When N on O's site in Zr3TiO8 (I-42m) (site 8i at 0.22 0.22 0.41, in the growth that favours it most) is calculated with r²SCAN with HSE06 band edges, the defect formation energy ΔHD,q (q = +3, EF = EV) is -3.48 eV, the defect formation energy ΔHD,q (q = +2, EF = EV) is -1.59 eV, the defect formation energy ΔHD,q (q = 0, EF = EV) is 2.89 eV and the defect formation energy ΔHD,q (q = -1, EF = EV) is 4.45 eV.
When a film of cubic AlAs(110) on tetragonal AlInP2(100) [zincblende (110)], fit 3 is calculated with HSE06 hybrid DFT (remark: this method missed its lab check), the valence-band edge of the film above that of the substrate is 0.09 eV and the conduction-band edge of the film above that of the substrate is -0.12 eV.